Crystal & Symmetry & Case & Theory & Calculated energy band gap [eV] & measured \\
\hline
Ra₃SnSi₃Se & Cm & - & DFT-HSE06 & 0.99 & - \\
Ba2N2F & C2/c & -1% biaxial strain in the (001) plane & r²SCAN+SOC & 0.00 & - \\
VReS₃Se & P3m1 & in the unit cell of WReS₃Se & r²SCAN+D3(BJ) & 0.00 & - \\
CuB2C8N8 & C2/m & sheet, 1 layer & SOGGA & 0.80 & - \\
BaGa₂B₂O₇ & Cmcm & -4.5% biaxial strain in (001), no Poisson relaxation & DFT-r2SCAN & 5.05 & - \\
CaYAuTe₃ (calcium yttrium gold telluride) & P2₁/m & - & DFT-HSE06 & 0.77 & - \\
NbWSSe3 & Pmn21 & - & DFT (LDA) & 0.00 & - \\
Li2MgUS4 & P2/m & - & DFT-r2SCAN & 0.38 & - \\
hcp Al & P63/mmc & +1.6% uniaxial strain along [0001] & GW (G₀W₀@PBEsol) & 0.00 & unstrained Al (phase not stated): band gap = 0 eV (a metal, no gap) \\
MgO & Fm-3m & - & HSEsol & 6.69 & band gap = 7.8 eV (rock-salt, approximate) \\
Zn₂MoO₅ (zinc molybdenum oxide) & C2/c & - & DFT-r2SCAN & 2.92 & - \\
PdPtSn2S8 & P-1 & +3.6% biaxial strain in the (100) plane & TASK & 0.61 & - \\
TiOCl₃ & P2₁ & - & DFT-HSE06 & 3.72 & - \\
Ra2PdO4 & I4/mmm & - & DFT-HSE06 & 0.00 & - \\
Co6NiGe2Si2 & P3m1 & - & DFT-HSE06 & 0.00 & - \\
Sr2Pd4AsP3 & P-4m2 & - & DFT-HSE06 & 0.00 & - \\